Simulation summary

* GaNaTe2 (I-42d), (1 1 0) facet: HSE06, as a correction to r²SCAN+rVV10 (remark: about 0.5 eV more on a face of like energy) surface ionization energy I from DFT-HSE06 5.15 eV, EA (HSE06, most stable surface) 2.75 eV
* Rb2La2PuO6 (C2/m): r²SCAN+U magnetization M 0.36 Bohr magnetons per atom
* TlIn2NpBr6 (R3): r²SCAN+rVV10 absolute local spin moment on Np including SOC 3.62 μ_B, net spin moment with SOC 3.88 μB per formula unit
* AsBaPPd2 (I4/mmm), neutral arsenic-site vacancy (VAs), 30-atom cell, from the pure elements: mBEEF (remark: doubtful: it includes the strain energy of another functional's geometry) formation energy E_f 1.76 eV
* NScY2Zn (P4/mmm): r²SCAN plasma energy 2.11 eV, rms electron group velocity at E_F 2.05 ×10⁵ m/s, ρλ 25.4 ×10⁻¹⁶ Ω m², ω_p,min 2.00 eV, largest principal value of ω_p 2.33 eV, figure of merit ρλ along the optimal transport axis 21.2 ×10⁻¹⁶ Ω m²
* Al2CoFeIr2Zr2 (P-4m2): MACE-MPA-0 (machine-learned potential) bulk elastic modulus 176 GPa
* ordered Sr3.5Ca0.5PtO6 (R32): r²SCAN Fröhlich polaron coupling constant for holes 3.67, binding energy E_pol of a hole polaron 185 meV, hole effective mass including the polaron correction 3.9 mₑ, average energy of the polar longitudinal-optic modes 48 meV
* B3CoMoW2 (Cmcm): r²SCAN electronic density of states at the Fermi level N(E_F) 0.42 per eV per atom
* Ba2CaAu (Amm2): r²SCAN+SOC formation energy per atom -0.36 eV atom⁻¹
* Sc2Te (Immm): r²SCAN main component V_zz of the EFG tensor at Te 8.26 ×10²¹ V/m², asymmetry parameter of the electric field gradient at Te 0.75
* ordered Hf0.5Zr0.5NiAuSi2 (P-4m2), 1 + 1 superlattice: rSCAN DOS within ~0.4 eV of E_F 0.345 states/eV per atom
* CdSiAs2(110) grown on Ca3WO6(010): r²SCAN+rVV10 work of separation 1.27 J/m^2, minimum atom–atom distance between film and substrate 1.67 angstrom, interface dipole potential 1.17 eV